rVV10 gives InSiS3 (C2/m, #12) a volume of the conventional unit cell of 457.9 Å³ and a number of atoms in the cell of 20.